DFT results

Formula & Space group & Theory & Real part of the dielectric constant at a wavelength of 633 nm & Imaginary part of the dielectric function at 633 nm \\
\hline
Hf$_2$ZrC$_2$ & R$\bar{3}$m, No. 166 & r2SCAN & 7.8 & 15 \\
ScFePd$_6$ & Fm$\bar{3}$m, No. 225 & r2SCAN & 5.1 & 27 \\
Sr2MgPt4Sn3 & P-4m2 & r2SCAN & -5.5 & 9.0 \\
Hf$_3$ZrRh$_2$ & P4mm, No. 99 & r2SCAN & 6.3 & 25 \\
vanadium monoarsenide & P$\bar{6}$m2, No. 187 & r2SCAN & 9.4 & 19 \\
NaCl-type terbium monophosphide & - & r2SCAN & 7.1 & 9.8 \\
MnNiAl$_2$ & P4/mmm, No. 123 & r2SCAN & 3.6 & 12 \\
Sr$_2$NiRh$_3$As$_4$ & P$\bar{4}$m2, No. 115 & r2SCAN & -3.7 & 9.6 \\
Ag$_6$Zn$_2$Ga$_3$ & R$\bar{3}$m, No. 166 & r2SCAN & -27 & 12 \\
Co2Pt & Immm & r2SCAN & -8.3 & 23 \\
Mg$_2$Ni$_3$Zn & P6$_3$/mmc, No. 194 & r2SCAN & -11 & 17 \\
LaAg$_2$Zn$_5$ & Immm, No. 71 & r2SCAN & -16 & 17 \\
AgMgSn$_2$Te$_4$ & P2/m, No. 10 & r2SCAN+rVV10 & 15 & 20 \\
RuRh$_3$Ga$_4$ & P4/mmm, No. 123 & r2SCAN & 4.9 & 16 \\
Ca$_3$Ni$_4$Ge$_2$ & C2/m, No. 12 & r2SCAN & -1.8 & 12 \\
TaV$_2$W$_3$ & P4/mmm, No. 123 & r2SCAN & -1.2 & 23 \\
La3Ni4Al2 & C2/m & r2SCAN & -3.1 & 20 \\
Cr3AlC & Pm-3m & r2SCAN & 4.6 & 21 \\
SrCaAg$_2$ & Pmma, No. 51 & r2SCAN & -9.2 & 10 \\
Ti$_3$Ir$_2$Zn & P$\bar{3}$m1, No. 164 & r2SCAN & -2.0 & 20 \\
B1 Ho1 Ni4 & P6/mmm & r2SCAN & -5.6 & 27 \\
Ca$_3$Mg & P6$_3$/mmc, No. 194 & r2SCAN & -8.0 & 3.9 \\
Ti$_6$MoRu & I4/mmm, No. 139 & r2SCAN & 6.2 & 27 \\
Co$_2$Ir$_3$ & R$\bar{3}$m, No. 166 & r2SCAN & -26 & 30 \\